Computed values

In2ZnBa8 (C2/m) by r2SCAN => cell volume (Z = 2) 1014 Å³, volume per atom 46.08 Å³
InY2Ge2 (P4/mbm) by r2SCAN => unit-cell volume 228.1 Å³, number of formula units Z 2
Cs3DyEr2Se6 (C2/m) by r2SCAN+rVV10 => conventional cell volume (Z = 2) 753.1 Å³
MoWC (I-4m2) by r2SCAN => volume of the conventional unit cell (Z = 4) 147.6 Å³, volume per atom 12.30 Å³
TiAs2O7 (C2/c) by r2SCAN => conventional cell volume 505.2 Å³, number of formula units Z 4
LiCsCl2 (P4/nmm) by PBEsol => volume of the unit cell 219.4 Å³, number of formula units Z 2
AlRh3Ca2 (R-3m) by r2SCAN => volume of the conventional unit cell (hexagonal axes, 18 atoms) 319.3 Å³
Co2BaP4 (I4/mmm) by SG4 => unit cell volume 232.9 Å³, number of atoms in the cell 14
BaInGaO4 (Imma) by MS-B86bl => unit cell volume 420.5 Å³, number of formula units Z 4
Zn2SrSb2 (P-3m1) by PBEsol => unit cell volume 132.3 Å³, number of formula units Z 1, volume per atom 26.46 Å³
CuY2Mg (Cmmm) by MACE-MPA-0 (machine-learned potential) => unit cell volume 195.2 Å³, number of atoms in the cell 8
Mg2TaPt3Sb3 (Cc) by r2SCAN => unit cell volume (Z = 4) 745.2 Å³
CGeSi (Imma) by PET-OMat-S (machine-learned potential) => volume of the conventional unit cell (Z = 4) 180.3 Å³
Al2Ni3Co (Cm) by PET-OMat-S (machine-learned potential) => unit cell volume (Z = 2) 140.0 Å³, volume per atom 11.67 Å³
FeCa6N5 (P63/mcm) by r2SCAN => unit-cell volume 407.0 Å³, number of formula units Z 2
Cd2TeS (P4/mmm) by MACE-MPA-0 (machine-learned potential) => unit cell volume 100.3 Å³, number of atoms in the cell 4
Na2SbBr5 (C2) by r2SCAN+rVV10 => unit cell volume (Z = 2) 499.0 Å³
Nb4SiC2Sb (P-6m2) by PBEsol => conventional cell volume 116.6 Å³, number of formula units Z 1
Co8P8Te5Se3 (P1) by HSEsol => conventional cell volume (24 atoms) 370.5 Å³
Mn3BaP3 (Pmm2) by r2SCAN => conventional cell volume (Z = 1) 148.0 Å³
kermesite (Sb2OS2) (P-1) by r2SCAN+D3(BJ) => unit cell volume 441.9 Å³, number of formula units Z 4
GaAlBaSe4 (Ama2) by r2SCAN => volume of the conventional unit cell (28 atoms) 821.7 Å³
Pd2Ra3BaO6 (C2) by GAM => unit cell volume (Z = 2) 473.9 Å³, volume per atom 19.75 Å³
KVBr3 (P63/mmc) by r2SCAN+U+rVV10 => unit cell volume 288.6 Å³, number of formula units Z 2, volume per atom 28.86 Å³